Task: estimate the SevenNet-0 (machine-learned potential) result for AcAg$_2$BSe$_3$S (space group P1, #1).
Answer: unit-cell volume (8 atoms) 181.2 Å³ and volume per atom 22.65 Å³

Q: What does r2SCAN give for Ti$_3$Te (space group Cmcm, #63)?
A: The unit-cell volume (Z = 4) is 295.9 Å³ and the volume per atom is 18.49 Å³.

Task: estimate the HSE03 result for ordered Zn$_{0.25}$Cd$_{0.75}$S$_{0.25}$Se$_{0.5}$Te$_{0.25}$ (space group Cm, #8).
Answer: unit-cell volume (16 atoms) 447.9 Å³

Q: What does r2SCAN give for Mn$_4$C$_2$PSe (space group P-6m2, #187)?
A: The unit-cell volume (8 atoms) is 92.60 Å³.

Q: What does PET-OMAD-S (machine-learned potential) give for AgSn2 (space group Fm-3m)?
A: The unit-cell volume is 297.1 Å³ and the number of atoms in the cell is 12.

Task: estimate the r2SCAN result for Fe2Ni5Pd5 (space group C2/m).
Answer: unit-cell volume 305.8 Å³, number of formula units Z 2 and volume per atom 12.74 Å³

Q: What does MACE-MPA-0 (machine-learned potential) give for ordered GaP$_{0.5}$As$_{0.25}$Sb$_{0.25}$ (space group Cm, #8)?
A: The unit-cell volume is 378.2 Å³ and the number of atoms in the cell is 16.

Task: estimate the PBEsol result for MgLa$_2$Rh$_3$Ga$_4$ (space group P-4m2, #115).
Answer: unit-cell volume 190.6 Å³, number of atoms in the cell 10 and volume per atom 19.06 Å³

Q: What does r2SCAN give for Sr$_2$NiRhO$_6$ (space group Fm-3m, #225)?
A: The unit-cell volume (40 atoms) is 474.8 Å³.

Q: What does r2SCAN give for Au$_2$AgZn$_4$ (space group R-3m, #166)?
A: The unit-cell volume (hexagonal axes, 21 atoms) is 347.9 Å³.

Task: estimate the MACE-MPA-0 (machine-learned potential) result for AuSn$_2$ (space group Pnnm, #58) (remark: doubtful: it relaxed to a cell whose proportions differ from the given one's by over 8%).
Answer: unit-cell volume 159.8 Å³ and number of formula units Z 2

Q: What does PBE give for La$_2$CdS$_4$ (space group I-42d, #122)?
A: The unit-cell volume (28 atoms) is 670.3 Å³.

Task: estimate the HSE06 result for Zr3PtRhPdAlIn2 (space group Pm).
Answer: unit-cell volume (Z = 1) 167.1 Å³

Q: What does r2SCAN give for TiMoCo6Al4 (space group I4/mmm)?
A: The unit-cell volume is 281.9 Å³, the number of atoms in the cell is 24 and the volume per atom is 11.75 Å³.

Q: What does r2SCAN give for Sc6In2O (space group Fm-3m)?
A: The unit-cell volume (36 atoms) is 724.3 Å³.

Task: estimate the r²SCAN+rVV10 result for InB2As3 (space group Fmm2).
Answer: unit-cell volume (24 atoms) 514.5 Å³

Q: What does HSE06 give for Fe$_2$Co$_3$Pt (space group P4mm, #99) (remark: doubtful: the cell isn't fully relaxed)?
A: The unit-cell volume is 76.02 Å³, the number of formula units Z is 1 and the volume per atom is 12.67 Å³.

Task: estimate the PBEsol result for Cs$_2$SnBrCl$_3$I$_2$ (space group Fmm2, #42).
Answer: unit-cell volume 1292 Å³, number of formula units Z 4 and volume per atom 35.88 Å³

Task: estimate the PET-OMat-S (machine-learned potential) result for monoclinic Mg6SeSTe4 (space group Cm, No. 8).
Answer: unit-cell volume (24 atoms) 580.8 Å³

Task: estimate the r2SCAN result for ZrTi$_2$S (space group Cmcm, #63).
Answer: unit-cell volume 262.1 Å³ and number of atoms in the cell 16

Q: What does PBEsol give for ZrNb5Au2 (space group P-4m2)?
A: The unit-cell volume is 142.0 Å³ and the number of formula units Z is 1.

Q: What does r²SCAN+rVV10 give for Ba$_4$CaTl$_2$Sb (space group I4/mcm, #140)?
A: The unit-cell volume (32 atoms) is 1277 Å³ and the volume per atom is 39.92 Å³.

Task: estimate the PBEsol result for InAl$_4$Sb$_5$ (space group Imm2, #44).
Answer: unit-cell volume 605.9 Å³ and number of formula units Z 2

Task: estimate the r²SCANh result for rocksalt ScN.
Answer: unit-cell volume 90.72 Å³ and number of atoms in the cell 8